First-principles data

| compound | space group | theory | unit cell volume [Å³] | number of formula units Z |
|---|---|---|---|---|
| GaIn3P2As2 | P3m1 | DFT-PBEsol | 203.2 | 1 |